DFT results

* RbPd2Se3 (space group R-3m): optB86b-vdW cell volume V (hexagonal axes, 36 atoms) 943.2 Å³, volume per atom 26.20 Å³